DFT results

- copper nickel tin sulfide (Cu₂NiSnS₄) [C2]: DFT (r2SCAN) formation energy -0.44 eV per atom
- Rb₄MgCd₃Cl₁₂ [Im3̄m]: r²SCAN+rVV10 formation energy -1.93 eV per atom
- RbVI3 [P63cm]: r²SCAN+U+rVV10 formation energy -1.15 eV per atom
- CuPS₄ [P1̄]: rVV10 formation energy -0.25 eV per atom
- Mg2V2I3Br5 [Cm]: r²SCAN+D3(BJ)-ATM (remark: not the ground state) formation energy -1.52 eV per atom
- Ba₇BiTe₅ [Cmcm]: r²SCAN+rVV10 formation energy -1.82 eV per atom
- CsBaAs [Pnma]: r²SCAN+rVV10 formation energy -1.02 eV per atom
- CaSn₂ZnO₄ [Imm2]: vdW-DF-cx (remark: doubtful: it relaxed to a cell whose proportions differ from the given one's by over 8%) formation energy -1.69 eV per atom
- Sc₆PdAl₅ [Cmmm]: DFT (r2SCAN) formation energy -0.52 eV per atom
- Y₇Cu₃Te₁₂ [P1]: r²SCAN+rVV10 formation energy -1.34 eV per atom
- K₃ZrSe₃ [C2/m]: r²SCAN+rVV10 formation energy -1.43 eV per atom
- KLiMgS2 [C2/m]: DFT (r2SCAN) formation energy -1.55 eV per atom
- SrPt₆Ga₄ [P6̄m2]: DFT (r2SCAN) formation energy -0.80 eV per atom
- TaNi₂Te₂ [Pnma]: r²SCAN+rVV10 formation energy -0.39 eV per atom
- MnSO3 [R-3]: r²SCAN+U formation energy -1.69 eV per atom
- Ba₄InO [Cmcm]: vdW-DF3-opt2 formation energy -1.07 eV per atom